Calculated properties

Compound	Symmetry	Method	Result	measured
Ni9Se8	Fm-3m	r²SCAN	energy above hull 22 meV/atom; cohesive energy 3.96 eV/atom; states at Fermi level 0.69 per eV per atom; unenhanced Sommerfeld coefficient 27.7 mJ/(mol K²); density 6.68 g/cm³	-
NiNa2H5	P4/mmm	r²SCAN	energy above hull 0.0 meV/atom; cohesive energy 2.56 eV/atom; states at Fermi level 0.08 per eV per atom; unenhanced Sommerfeld coefficient 1.44 mJ/(mol K²); density 2.21 g/cm³	-
ScCo5P3	Pnma	r²SCAN	energy above hull 0.0 meV/atom; cohesive energy 4.99 eV/atom; states at Fermi level 0.27 per eV per atom; unenhanced Sommerfeld coefficient 5.76 mJ/(mol K²); density 6.95 g/cm³	-
GaInRh2Fe2Ti2	P-4m2	r²SCAN	energy above hull 97 meV/atom; cohesive energy 4.82 eV/atom; states at Fermi level 0.38 per eV per atom; unenhanced Sommerfeld coefficient 7.12 mJ/(mol K²); density 8.58 g/cm³	-
Sn4RhCo	I4/mcm	r²SCAN	energy above hull 117 meV/atom; cohesive energy 3.95 eV/atom; states at Fermi level 0.36 per eV per atom; unenhanced Sommerfeld coefficient 5.10 mJ/(mol K²); density 8.92 g/cm³; formation energy with spin-orbit coupling -0.082 eV/atom	-
Pt2IrLa8	C2/m	r²SCAN	energy above hull 42 meV/atom; cohesive energy 5.20 eV/atom; states at Fermi level 0.91 per eV per atom; unenhanced Sommerfeld coefficient 23.5 mJ/(mol K²); density 7.75 g/cm³; formation energy with spin-orbit coupling -0.647 eV/atom	-
Fe4Zr3Ge2Si2	Immm	r²SCAN	energy above hull 10 meV/atom; cohesive energy 5.38 eV/atom; states at Fermi level 0.51 per eV per atom; unenhanced Sommerfeld coefficient 13.2 mJ/(mol K²); density 6.96 g/cm³	-
In2RhLa8	C2/m	r²SCAN	energy above hull 26 meV/atom; cohesive energy 4.22 eV/atom; states at Fermi level 0.98 per eV per atom; unenhanced Sommerfeld coefficient 25.5 mJ/(mol K²); density 6.88 g/cm³	-
Zn2CoLa3	Pnma	r²SCAN	energy above hull 77 meV/atom; cohesive energy 3.41 eV/atom; states at Fermi level 0.90 per eV per atom; unenhanced Sommerfeld coefficient 12.72 mJ/(mol K²); density 6.46 g/cm³	-
MgCu2-type Al2Er	-	r²SCAN	energy above hull 0.0 meV/atom; states at Fermi level 0.63 per eV per atom; unenhanced Sommerfeld coefficient 4.47 mJ/(mol K²); density 6.24 g/cm³	density = 6.203 g/cm³ (X-ray density)
BiPd6Se2	I4mm	r²SCAN	energy above hull 61 meV/atom; cohesive energy 3.78 eV/atom; states at Fermi level 0.64 per eV per atom; unenhanced Sommerfeld coefficient 13.59 mJ/(mol K²); density 10.02 g/cm³; formation energy with spin-orbit coupling -0.204 eV/atom	-
Al3OsY10	P63/mmc	r²SCAN	energy above hull 0.0 meV/atom; cohesive energy 4.59 eV/atom; states at Fermi level 0.76 per eV per atom; unenhanced Sommerfeld coefficient 25.2 mJ/(mol K²); density 4.99 g/cm³; formation energy with spin-orbit coupling -0.291 eV/atom	-